Computed values

Calculations on Al₃RhHf₂ (P6₃/mmc) with r²SCAN yield a DOS at EF with SOC of 0.66 per eV per atom and a cohesive energy including spin-orbit coupling of 5.42 eV atom⁻¹.
With r2SCAN+rVV10, we obtain for ordered PdTe₀.₅Se₁.₅ (C2/m) a DOS at EF with SOC of 0.40 per eV per atom.
With r²SCAN, we obtain for SnGa₅Ca₂ (Cmcm) a DOS at EF with SOC of 0.30 per eV per atom.
With r²SCAN, we obtain for GaSrTeO₆ (P-31c) a DOS at EF with SOC of 0.86 per eV per atom.
With r²SCAN, we obtain for Hf6ZnIn2 (P-62m) a DOS at EF with SOC of 0.76 per eV per atom.
Calculations on Sc₅AsTe₅ (C2/m) with r2SCAN+rVV10 yield a DOS at EF with SOC of 0.43 per eV per atom.
With r²SCAN, we obtain for Au₂CuMn (I4/mmm) a DOS at EF with SOC of 0.32 per eV per atom.
Calculations on AuZrHfN (Cmcm) with r²SCAN yield a DOS at EF with SOC of 0.25 per eV per atom.
With r²SCAN, we obtain for HfNp₂UN₄ (P2/m) a DOS at EF with SOC of 0.54 per eV per atom.
Calculations on BaYPt10 (Pmmm) with r²SCAN yield a DOS at EF with SOC of 0.65 per eV per atom.
With r²SCAN, we obtain for Ag6Ga2Sn (C2/c) a DOS at EF with SOC of 0.26 per eV per atom.
Calculations on AuMg₂Sc (F-43m) with r²SCAN yield a DOS at EF with SOC of 0.49 per eV per atom.
With r²SCAN, we obtain for AlAuNb₄C₂ (P-6m2) a DOS at EF with SOC of 0.37 per eV per atom.
Calculations on Ta3NbFe2 (P4/mmm) with r²SCAN yield a DOS at EF with SOC of 0.69 per eV per atom and a cohesive energy including spin-orbit coupling of 6.35 eV atom⁻¹.
Calculations on TiZr₆Sb₂ (P-62m) with r²SCAN yield a DOS at EF with SOC of 0.51 per eV per atom.
Calculations on TaNpCe₂N₆ (P2₁/c) with r²SCAN yield a DOS at EF with SOC of 0.67 per eV per atom.
Calculations on Sn₄Rb₃Br₁₂ (Im-3) with r2SCAN+rVV10 yield a DOS at EF with SOC of 0.14 per eV per atom.
Calculations on SnTe₂ (P-3m1) with r2SCAN+rVV10 yield a DOS at EF with SOC of 0.37 per eV per atom.
Calculations on Mn₅W (F-43m) with r²SCAN yield a DOS at EF with SOC of 0.69 per eV per atom and a cohesive energy including spin-orbit coupling of 3.81 eV atom⁻¹.
With r2SCAN+rVV10, we obtain for LaIn4SnS8 (R3m) a DOS at EF with SOC of 0.17 per eV per atom.
Calculations on ullmannite-type PdSbS (P213) with r²SCAN yield a DOS at EF with SOC of 0.36 per eV per atom.
Calculations on InAuCu₂S₄ (I-42m) with r²SCAN yield a DOS at EF with SOC of 0.69 per eV per atom.
With r²SCAN, we obtain for LaIrIn5 (P4/mmm) a DOS at EF with SOC of 0.33 per eV per atom.
With r²SCAN, we obtain for Pt₃Mn₂Sr (P6/mmm) a DOS at EF with SOC of 0.51 per eV per atom.